LiMgPdZn (F$\bar{4}$3m, no. 216) by DFT (PBEsol) -> total spin moment 0.00 μB per formula unit
AgCuO$_2$ (C2/m, no. 12) by DFT (r2SCAN) -> total spin moment per formula unit 0.00 μB
Hf$_4$SnGe$_3$Te$_4$ (P$\bar{4}$2m, no. 111) by DFT (r2SCAN) -> total spin moment 0.00 μB per formula unit
La$_7$Lu (Fm$\bar{3}$m, no. 225) by r²SCAN+rVV10 -> net magnetic moment 0.00 μB/formula unit